Within r2SCAN, GaAl (C2/m) is found to have a closest Ga–Al contact distance of 2.84 angstrom.
Within r2SCAN, W2N3 (Cm) is found to have a closest W–N contact distance of 1.98 angstrom.
Within r²SCAN+rVV10, CsKOsBr6 (C2) is found to have a closest Os–Br contact distance of 2.48 angstrom, a closest K–Br contact distance of 3.22 angstrom and a closest Cs–Br contact distance of 3.46 angstrom.
Sc4CSe3 (Cmmm) was studied in r2SCAN, where its closest Sc–C contact distance equals 2.31 angstrom and its closest Sc–Se contact distance equals 2.66 angstrom.